Calculations on Co–Ni–B amorphous alloy (38 at.% Co, 32 at.% Ni and 30 at.% B) with r2SCAN (remark: a learned potential made the glass; this method failed its lab check) yield a κ_ph at 300 K of 0.90 W/(m K).
Calculations on Co–Fe–B amorphous alloy (50 at.% Co, 36 at.% Fe and 14 at.% B) with r2SCAN (remark: a learned potential made the glass; this method failed its lab check) yield a κ_ph at 300 K of 0.98 W/(m K).
Calculations on Ni–Mo–P amorphous alloy (75 at.% Ni, 10 at.% Mo and 15 at.% P) with r2SCAN (remark: a learned potential made the glass; this method failed its lab check) yield a κ_ph at 300 K of 0.87 W/(m K).